{"compound": "K2 O2", "space_group": "Cmce, No. 64", "method": "revTPSS", "unit-cell volume [Å³]": 307.5, "number of atoms in the cell": 16, "volume per atom [Å³]": 19.22}
{"compound": "Ag1 Au5 Sb1", "space_group": "P4/mmm, No. 123", "method": "PBEsol", "cell volume V [Å³]": 133.7, "number of atoms in the cell": 7}